Simulation summary

At the r²SCAN level, ZrRuPt₂ (P4/mmm) shows an absorption of a small sphere in water (400 to 700 nm) of 8.2 μm²/μm³ and an absorption of a small sphere in water (700 to 1350 nm) of 4.7 μm²/μm³.

At the r²SCAN+U level, Al₂MoF₉ (P3̄m1) shows a formation energy of -3.49 eV/atom.

At the r²SCAN shifted to the HSE06 gap level, GdSb₂O₄I (P4/mmm) shows a theoretical onset above band gap of 0.63 eV, an onset of direct absorption at 10 per μm of 2.65 eV, a direct absorption at 589 nm of 2.2 per μm and an efficiency of an ideal solar cell 0.5 μm thick by direct absorption of 13.6 %.

At the r²SCAN+rVV10 level, BaSrMgBi₂ (Cmc2₁) shows a bulk modulus of 31 GPa.

According to sX-LDA, CuPtO₃ (R3̄) has a theoretical band gap of 0.00 eV.

At the r²SCAN+rVV10 shifted to the HSE06 gap level, Fr₃Ag₃Bi₂ (R3̄m) shows a theoretical onset above band gap of 0.42 eV, an onset of direct absorption at 10 per μm of 2.11 eV, a direct absorption at 589 nm of 9.4 per μm and an efficiency of an ideal solar cell 0.5 μm thick by direct absorption of 18.9 %.

According to r²SCAN, Sr₃Zn₃Al (C2/m) has a states at the Fermi level of 0.64 per eV per atom.

According to r²SCAN+U, a (101) slab of Cu₃Mn₂F₁₂·12H₂O (P1̄) (terminated by 4 H over 2 F, from the bulk band edges) has a surface ionization energy of 5.83 eV.

According to r²SCAN, SrCuMn₂Se₄ (Cmcm) has a resistivity times mean free path along worst axis of 69.6 ×10⁻¹⁶ Ω m² and a spin polarisation of current of 100 %.

At the HSE06 + SOC level, negative charge carriers (e⁻) in NaSn₂(PO₄)₃ (R3̄) shows a Seebeck coefficient at 300 K (doping 1e+18 per cm³) of -403 μV/K, a Seebeck coefficient at 300 K (doping 1e+19 per cm³) of -213 μV/K and a Seebeck coefficient at 300 K (doping 1e+20 per cm³) of -69 μV/K.

According to r²SCAN+rVV10, Cs₂Hg₃I₈·H₂O (Cm) has an electrons per atom (filled shells, Cs 5p) of 6.0, a band centre from the valence band top (filled shells, Cs 5p) of -7.21 eV, an electrons per atom (filled shells, Hg 5d) of 10, a band centre from the valence band top (filled shells, Hg 5d) of -6.10 eV, an electrons per atom (filled shells, O 2p) of 5.0 and a band centre from the valence band top (filled shells, O 2p) of -4.53 eV.

According to r²SCAN+U, K₄Cu₃CdF₁₂ (Im3̄m) has a quadrupole coupling size (Cu) of 173 MHz, a highest NQR line (Cu) of 86.5 MHz, a field gradient Vzz (Cd) of 0.028 ×10²¹ V/m² and a field gradient's asymmetry (Cd) of 0.00.

At the r²SCAN level, NbNi (P4/mmm) shows a density of 8.981 g/cm³, a mean distance to the nearest neighbour of 2.700 Å, a lattice constant a of 2.720 Å, a lattice constant c of 3.789 Å and a mean distance from Ni to its 14 nearest neighbours of 2.861 Å.

According to r²SCAN+rVV10, Bi₄O₅S (Pca2₁) has a volume of 17.2 Å³/atom.

According to r²SCAN+rVV10, tetragonal TeO₂(100) on top of cubic BaO(100) has a work of separation of 0.895 J/m², a shortest distance across of 1.96 Å and an interface dipole of 1.26 eV.

At the r²SCAN level, NbVMo2B4 (Amm2) shows an elastic constant (C44) of 224 GPa, an elastic constant (C55) of 202 GPa and an elastic constant (C66) of 255 GPa.

At the r²SCAN level, Sr₂Ac₃PaN₆ (C2/m) shows a formation energy of -1.36 eV/atom.

At the r²SCAN with HSE06 band edges level, a Se-site vacancy in ZnAlPSe (R3m) (under the most favorable growth conditions for the defect) (remark: further charges may be stable) shows a formation energy with Fermi level at valence band top (charge +2) of -0.14 eV, a formation energy with Fermi level at valence band top (charge +1) of 1.26 eV, a formation energy with Fermi level at valence band top (charge 0) of 2.28 eV, a formation energy with Fermi level at valence band top (charge -1) of 4.62 eV, a formation energy with Fermi level at valence band top (charge -2) of 6.96 eV and a formation energy with Fermi level at valence band top (charge -3) of 10.45 eV.

At the r²SCAN+rVV10 with HSE06 band edges level, a film of orthorhombic InOF(101) on cubic Cu₂O(110) shows a valence offset (film less substrate) of -2.46 eV and a conduction offset (film less substrate) of -1.27 eV.

At the r²SCAN+rVV10 level, Li₃Mg₅PbBi₃ (R3m) shows a field gradient Vzz (Pb) of -0.24 ×10²¹ V/m² and a field gradient's asymmetry (Pb) of 0.00.

At the r²SCAN level, Sc₃ZrC₂S₂ (P3m1) shows a reflectance (450 nm) of 40 %, a reflectance (550 nm) of 41 %, a reflectance (633 nm) of 37 % and a reflectance (650 nm) of 37 %.

According to r²SCAN, K₃PbCu₂F₉ (P3̄m1) has a theoretical band gap of 0.00 eV.

At the r²SCAN level, 6H-SiC(0001̄) contacted by LaZn shows an interface energy of 1.52 J/m².

At the HSE level, ZnGa₄As₄S (R3m) shows a least vertical distance from the electrons' band to the next, near its edge, in HSE06, up to 5 eV of 0.18 eV.

According to r²SCAN, Au2Si (Fm-3m) has a shear modulus of 31.8 GPa, a Young's modulus of 88.4 GPa, a Poisson ratio of 0.39, a density of 13.1 g/cm³, a hydrostatic bulk modulus of 132 GPa and a universal anisotropy index of 0.00.

At the r²SCAN level, a (212) slab of Ba₄OF₆ (P4̄2m) shows a surface energy of 0.37 J/m2.

According to r²SCAN, RbCeS2 (R-3m) (+1.2% uniaxial strain along [1-100]) (remark: without LO-TO splitting) has a highest zone-center phonon frequency of 244 cm-1.

At the r²SCAN level, Ca₆Zn₅Sn (Immm) shows a nearest neighbours (Ca–Zn) of 3.15 Å and a nearest neighbours (Ca–Sn) of 3.23 Å.

According to r²SCAN+rVV10, KZnSb (P6̄m2) has an electrons per atom (filled shells, Sb 5p) of 4.6 and a band centre from the valence band top (filled shells, Sb 5p) of -1.98 eV.

According to r²SCAN with HSE06 band edges, a S-site vacancy in wurtzite-stannite Ag₂ZnSiS₄ (Wyckoff position 2a (0, 0.39, 0.85)) has a unpaired electrons (charge +2) of 0.00, a unpaired electrons (charge 0) of 0.00, a unpaired electrons (charge -1) of 1 and a unpaired electrons (charge -2) of 0.00.

According to DFT-LDA, Rb₂MgH₄ (I4/mmm) (remark: doubtful) has a hole mass (harmonic mean over directions) of 1.329 m_e.

At the HSE level, Ca₃Ag(CO₃)₄ (C2) shows a theoretical gap of one spin of 5.71 eV.